rhombohedral NaLaTe2 (space group R-3m), interstitial H (H(i)) | the study of a defect (r2SCAN+rVV10, against HSE06's band edges) | defect formation enthalpy at mid-gap E_F under the growth conditions most favourable to the defect 1.66 eV
orthorhombic Sr2CrRuO6 (space group Cmc21), transition: Curie | PBE force theorem | Curie–Weiss temperature from the magnetic force theorem -811 K | force-theorem magnon bandwidth 249 meV
ScReMn (space group Imma) | DFT-r2SCAN | maximum magnetic moment on an individual atom 2.78 μ_B | saturation magnetization 0.00 T | absolute value of the spin polarization at E_F 0.0 % | lowest energy among non-FM spin configurations, referenced to FM -163 meV per magnetic atom
hexagonal AgAl (space group P63/mmc) | DFT-PBEsol | bulk elastic modulus 105 GPa
trigonal KCdAs3O6 (space group P3) | DFT-r2SCAN | formation energy per atom -1.35 eV per atom
orthorhombic ordered Sn0.25Si0.75 (space group Fmm2), at the lattice parameters of GeSi3 | DFT-PBEsol | average nearest-neighbor distance 2.323 angstrom | avg. NN distance at the Sn site (4 neighbors) 2.485 angstrom
Cd3SiGe2N6 (space group C2/m) | DFT (LDA) (remark: doubtful) | harmonic average of the effective mass of holes over crystal directions 0.613 m_e
trigonal NbTiCN (space group P3m1) | AM05 | computed E_g 0.00 eV
LiNb3O6 (space group Immm) | r2SCAN+D4 | volume per atom 11.6 A^3/atom
tetragonal NaSiBO4 (space group I-4) | DFT-PBE | net spin moment 0.00 μ_B/atom
hexagonal TiCrGe (space group P-62m), double counting: fixed, kelvin: 600 | PBEsol+DMFT at 600 K with a fixed double counting | relative DMFT spectral weight of the magnetic ions at the poorer gap edge (taken as 0 for no gap or a gap set by a wide band) 0.0 %
tetragonal CsBr2F (space group P4/mmm), biaxially strained by +1% in the (001) plane | DFT (LDA) | computed E_g 1.64 eV